Calculated properties

Mo<sub>2</sub>WMgSe<sub>6</sub> (P1, No. 1) by r²SCAN+rVV10 -> cell volume V (10 atoms) 211.1 Å³
Pd<sub>3</sub>Mg<sub>2</sub>Sb (P-3m1, No. 164) by r²SCAN+SOC -> cell volume V (6 atoms) 99.38 Å³, volume per atom 16.56 Å³